First-principles data

Q: What does r²SCAN give for rhombohedral MgCd3STe3 (#160)?
A: The unit cell volume (hexagonal axes) is 774.0 Å³ and the number of formula units Z is 3.

Q: What does LDA give for trigonal W4Ti2C3Si3 (#156)?
A: The cell volume V is 147.6 Å³ and the number of formula units Z is 1.

Task: estimate the r²SCAN result for In3AlNP3 (Cm).
Answer: unit cell volume (16 atoms) 347.4 Å³

Task: estimate the r²SCAN result for orthorhombic Ga3Si5P2 (#25).
Answer: cell volume (20 atoms) 411.0 Å³

Q: What does GGA-PBEsol give for monoclinic MgCd3Hg4Se8 (#5)?
A: The unit cell volume is 816.6 Å³ and the number of formula units Z is 2.

Task: estimate the GGA-PBE result for tetragonal Cs2AgAsCl6 (#123).
Answer: unit cell volume (Z = 1) 304.5 Å³ and volume per atom 30.45 Å³

Task: estimate the revPBE+D3 result for rock-salt RbCl (Fm-3m).
Answer: conventional cell volume 296.2 Å³ and number of formula units Z 4

Q: What does vdW-DF-C09 give for body-centered cubic Nb?
A: The cell volume is 35.16 Å³ and the number of atoms in the cell is 2.

Q: What does PET-OMat-S (machine-learned potential) give for PtNi2CoAl2 (P4mm)?
A: The unit cell volume (6 atoms) is 74.34 Å³.

Q: What does r²SCAN+rVV10 give for triclinic C16H14BrNO2S2 (#2)?
A: The conventional cell volume is 801.4 Å³ and the number of atoms in the cell is 72.

Q: What does r²SCAN give for Na2SO4-III?
A: The cell volume V (Z = 4) is 344.7 Å³.

Q: What does r²SCAN give for cubic Zr6RhSn (#200)?
A: The conventional cell volume (Z = 1) is 168.6 Å³ and the volume per atom is 21.07 Å³.

Task: estimate the SevenNet-l3i5 (machine-learned potential) result for tetragonal Lu2FeO4 (#139).
Answer: volume of the unit cell 174.0 Å³ and number of atoms in the cell 14

Task: estimate the MACE-MPA-0 (machine-learned potential) result for trigonal CaLaZn3In (#156).
Answer: volume of the conventional unit cell 142.8 Å³, number of atoms in the cell 6 and volume per atom 23.79 Å³

Task: estimate the CHGNet 0.3.0 (machine-learned potential) result for monoclinic FeCo4Ni8 (#12).
Answer: conventional cell volume 282.0 Å³ and number of formula units Z 2

Q: What does LDA give for rhombohedral CsClF6 (#148)?
A: The unit cell volume (hexagonal axes) is 368.2 Å³ and the number of formula units Z is 3.